Crystal; Space group; Functional; Remark; Largest atomic moment [μB]; Magnetisation [T]; Lead of parallel spins over the best other order [meV per magnetic atom]
CuVP2S6; P1; r2SCAN+rVV10; the magnetic order is undecided; 1.72; 0.12; 1